{"formula": "HfThN₂Se", "sg": "P2₁/m, no. 11", "xc": "r²SCAN", "electron density of states mass [m_e]": 2.2, "effective density of conduction states at 300 K [per cm³]": 8.1e+19, "distance to the next conduction band [eV]": 0.00, "hole mass [m_e]": 0.82, "hole density of states mass [m_e]": 0.87, "effective density of valence states at 300 K [per cm³]": 2e+19}
{"formula": "type-II clathrate elemental silicon", "xc": "r²SCAN", "electron density of states mass [m_e]": 2.0, "effective density of conduction states at 300 K [per cm³]": 7.4e+19, "distance to the next conduction band [eV]": 0.00, "hole mass [m_e]": 0.59, "hole density of states mass [m_e]": 1.9, "effective density of valence states at 300 K [per cm³]": 6.6e+19, "lab value": "Si (phase not stated): hole mass 0.16 m_e (lowest hole mass)"}
{"formula": "Zn₂FeCaH₈", "sg": "P3̄, no. 147", "xc": "r²SCAN", "electron density of states mass [m_e]": 2.3, "effective density of conduction states at 300 K [per cm³]": 8.6e+19, "distance to the next conduction band [eV]": 0.60, "hole mass [m_e]": 7.3, "hole density of states mass [m_e]": 24, "effective density of valence states at 300 K [per cm³]": 2.9e+21}
{"formula": "YRaLiS₃", "sg": "Cmcm, no. 63", "xc": "r²SCAN", "electron density of states mass [m_e]": 0.53, "effective density of conduction states at 300 K [per cm³]": 9.8e+18, "distance to the next conduction band [eV]": 0.65, "hole mass [m_e]": 1.1, "hole density of states mass [m_e]": 1.4, "effective density of valence states at 300 K [per cm³]": 4.1e+19}
{"formula": "Al2Te2IBr", "sg": "Cm", "xc": "r²SCAN+rVV10", "electron density of states mass [m_e]": 1.0, "effective density of conduction states at 300 K [per cm³]": 2.7e+19, "distance to the next conduction band [eV]": 1.24, "hole mass [m_e]": 0.95, "hole density of states mass [m_e]": 1.4, "effective density of valence states at 300 K [per cm³]": 4.3e+19}
{"formula": "Rb2LiSrBr5", "sg": "Cmc21", "xc": "r²SCAN+rVV10", "electron density of states mass [m_e]": 0.38, "effective density of conduction states at 300 K [per cm³]": 5.9e+18, "distance to the next conduction band [eV]": 0.12, "hole mass [m_e]": 6.8, "hole density of states mass [m_e]": 9.0, "effective density of valence states at 300 K [per cm³]": 6.8e+20}
{"formula": "V₂HfMnO₆", "sg": "P1, no. 1", "xc": "r²SCAN+U", "electron density of states mass [m_e]": 6.1, "effective density of conduction states at 300 K [per cm³]": 3.8e+20, "distance to the next conduction band of its spin [eV]": 0.16, "distance to the conduction bottom of the other spin [eV]": 1.08, "hole mass [m_e]": 6.0, "hole density of states mass [m_e]": 5.2}
{"formula": "KGaSe2", "sg": "C2/c", "xc": "r²SCAN+rVV10", "electron density of states mass [m_e]": 0.25, "effective density of conduction states at 300 K [per cm³]": 3.1e+18, "distance to the next conduction band [eV]": 0.32, "hole mass [m_e]": 1.6, "hole density of states mass [m_e]": 3.1, "effective density of valence states at 300 K [per cm³]": 1.4e+20}
{"formula": "Fr4KF5", "sg": "I4/m", "xc": "r²SCAN", "electron density of states mass [m_e]": 0.36, "effective density of conduction states at 300 K [per cm³]": 5.5e+18, "distance to the next conduction band [eV]": 1.88, "hole mass [m_e]": 2.5, "hole density of states mass [m_e]": 6.3, "effective density of valence states at 300 K [per cm³]": 3.9e+20}
{"formula": "RbIn3Br4", "sg": "Cmmm", "xc": "r²SCAN+rVV10", "electron density of states mass [m_e]": 0.58, "effective density of conduction states at 300 K [per cm³]": 1.1e+19, "distance to the next conduction band [eV]": 0.27, "hole mass [m_e]": 0.32, "hole density of states mass [m_e]": 0.46, "effective density of valence states at 300 K [per cm³]": 7.9e+18}
{"formula": "Al₂Nd₄O₉", "sg": "P2₁/c, no. 14", "xc": "r²SCAN", "electron density of states mass [m_e]": 0.53, "effective density of conduction states at 300 K [per cm³]": 9.7e+18, "distance to the next conduction band [eV]": 0.72, "hole mass [m_e]": 6.5, "hole density of states mass [m_e]": 6.4, "effective density of valence states at 300 K [per cm³]": 4.1e+20}
{"formula": "PaLiKS₃", "sg": "P2₁/m, no. 11", "xc": "r²SCAN+rVV10", "electron density of states mass [m_e]": 7.5, "effective density of conduction states at 300 K [per cm³]": 5.2e+20, "distance to the next conduction band of its spin [eV]": 0.05, "hole density of states mass [m_e]": 20, "effective density of valence states at 300 K [per cm³]": 2.3e+21, "distance to the next valence band of its spin [eV]": 0.08}
{"formula": "Bi₂LaBaSe₆", "sg": "P2₁/c, no. 14", "xc": "r²SCAN+rVV10", "electron density of states mass [m_e]": 1.3, "effective density of conduction states at 300 K [per cm³]": 3.7e+19, "distance to the next conduction band [eV]": 0.00, "hole mass [m_e]": 0.67, "hole density of states mass [m_e]": 1.8, "effective density of valence states at 300 K [per cm³]": 5.9e+19}
{"formula": "CrO₅P", "sg": "P1̄, no. 2", "xc": "r²SCAN+U", "electron density of states mass [m_e]": 29, "effective density of conduction states at 300 K [per cm³]": 3.9e+21, "distance to the next conduction band of its spin [eV]": 0.00, "hole mass [m_e]": 8.5, "hole density of states mass [m_e]": 14, "effective density of valence states at 300 K [per cm³]": 1.3e+21}